Crystal, Space group, Method, Remark, Result
HgCd2SeS2, "Cmc21, no. 36", r2SCAN + SOC, "The undoped crystal's own electrons and holes change the coefficient by 10 μV/K or more up to 10¹⁸ per cm³ at 900 K, and the second set's often at heavier doping and lower temperature too. Those values hang on the gap, and on giving electrons and holes the same relaxation time. r2SCAN usually makes a gap too narrow. HSE06 gives these bands a gap of 1.34 eV", thermopower of the undoped material at 600 K assuming DOS-proportional scattering -672 μV/K; thermopower of the undoped material at 900 K assuming DOS-proportional scattering -436 μV/K
InGa2N3, Cc, r2SCAN + SOC, "The undoped crystal's own electrons and holes change the coefficient by 10 μV/K or more up to 10¹⁸ per cm³ at 900 K, and the second set's often at heavier doping and lower temperature too. Those values hang on the gap, and on giving electrons and holes the same relaxation time. r2SCAN usually makes a gap too narrow. HSE06 gives these bands a gap of 1.92 eV", thermopower of the undoped material at 900 K assuming DOS-proportional scattering -597 μV/K